Crystal  Space group  Functional  Result
ZnCd3S3Se  Amm2  Stillinger-Weber (force field)  unit cell volume 388.7 Å³; number of formula units Z 2
Ba2In2O5  I-42m  MACE-MPA-0 (machine-learned potential)  unit cell volume 328.0 Å³; number of atoms in the cell 18
A15 Ta3Ge  -  r2SCAN+rVV10  volume of the conventional unit cell 135.2 Å³; number of formula units Z 2
SrPd2In2  C2/m  r²SCAN  conventional cell volume (10 atoms) 239.7 Å³
W2P  P4/nmm  GGA-PBE  unit cell volume (6 atoms) 89.22 Å³; volume per atom 14.87 Å³
Ba3Pd2Ga2  Immm  r²SCAN  cell volume V (14 atoms) 423.4 Å³
AgCl  R3m  PET-OMAD-S (machine-learned potential)  cell volume V (hexagonal axes) 458.8 Å³; number of formula units Z 9
TiVMoCu  F-43m  SCAN  cell volume V (Z = 4) 225.3 Å³
SnSb  I-4m2  optB88-vdW  unit cell volume (4 atoms) 121.1 Å³; volume per atom 30.27 Å³
Na2Ti2As2O  I4/mmm  AM05  unit-cell volume 247.8 Å³; number of atoms in the cell 14
Ag4Zn2Si2S5O3  P1  GGA-PBEsol  unit cell volume 277.6 Å³; number of atoms in the cell 16; volume per atom 17.35 Å³
Ca2Ag2BiSb  Pmc2_1  PBEsol0  conventional cell volume (Z = 2) 299.1 Å³
ScGaS3  P3m1  PBE+D3(BJ)  volume of the unit cell (5 atoms) 105.2 Å³
AuGa2  Fm-3m  r2SCAN, at 300 K with vibrations  unit-cell volume (12 atoms) 230.3 Å³; volume per atom 19.19 Å³
LiAlS2  P3m1  GGA-PBEsol  cell volume V 78.65 Å³; number of formula units Z 1
Cs4Li3AgTi2Te8  C2  r²SCAN  cell volume 1336 Å³; number of formula units Z 2
zinc-blende SnGe  -  r2SCAN+rVV10  unit cell volume 227.2 Å³; number of atoms in the cell 8
SnBiSe3  R-3  r2SCAN+D3(BJ)  volume of the unit cell (hexagonal axes) 881.0 Å³; number of formula units Z 6; volume per atom 29.37 Å³
ScBrI2  Cm  vdW-DF3-opt2  unit cell volume 332.6 Å³; number of atoms in the cell 8
LaCuPO  P4/nmm  r²SCAN  volume of the unit cell (8 atoms) 136.6 Å³
Ni3Sn4  C2/m  BEEF-vdW  volume of the unit cell (Z = 2) 262.1 Å³; volume per atom 18.72 Å³
GaS  P6_3mc  PBE+D3(BJ)  unit-cell volume 347.4 Å³; number of atoms in the cell 16
MgBeSi2As4  I-4  r2SCAN+rVV10  unit cell volume 335.8 Å³; number of formula units Z 2
CsAlTe2  C2/c  optPBE-vdW  cell volume V (16 atoms) 672.6 Å³